Calculated properties

r2SCAN+rVV10 gives Ag₂HgS₄Sn [I4̄2m, No. 121] a total magnetic moment of 0.00 μB/formula unit.
r²SCAN gives CSe₁₅V₁₆ [Fmm2, No. 42] a magnetic moment of 0.00 μB per formula unit.
r2SCAN+U predicts that CrGeSbO6 [P42nm] has a magnetic moment of 0.00 μB/formula unit.
r2SCANh gives C₈HgMg₁₅ [F4̄3m, No. 216] a magnetic moment per formula unit of 0.00 μB.